First-principles data

Calculations on hexagonal CeAuGe (cerium gold germanide) (P6_3mc) with DFT-r2SCAN yield a unit cell volume (6 atoms) of 139.2 Å³. Calculations on monoclinic Hf18Mo8B3 (hafnium molybdenum boride) (C2/m) with DFT-r2SCAN yield a volume of the unit cell (58 atoms) of 1084 Å³. Calculations on rhombohedral Mg2PdCu3 intermetallic (R-3m) with EAM (force field) yield a unit cell volume (hexagonal axes, 18 atoms) of 282.8 Å³. Calculations on monoclinic SrTaNO2 (C2/m) with DFT-PBEsol yield a volume of the unit cell (Z = 8) of 522.0 Å³ and a volume per atom of 13.05 Å³. With DFT-r2SCAN, we obtain for tetragonal MgPd5Zn2 intermetallic (I4/mmm) a unit-cell volume (16 atoms) of 233.3 Å³ and a volume per atom of 14.58 Å³. With DFT-r2SCAN, we obtain for monoclinic FePd3Si2 (iron palladium silicide) (P2_1/m) a cell volume of 163.1 Å³, a number of atoms in the cell of 12 and a volume per atom of 13.59 Å³. Calculations on SrCaAu2As2 (Imm2) with PBEsol0 yield a cell volume V of 548.4 Å³, a number of formula units Z of 4 and a volume per atom of 22.85 Å³. With DFT-r2SCAN, we obtain for ScAlB2N4 (Pm) a conventional cell volume of 70.61 Å³, a number of atoms in the cell of 8 and a volume per atom of 8.827 Å³.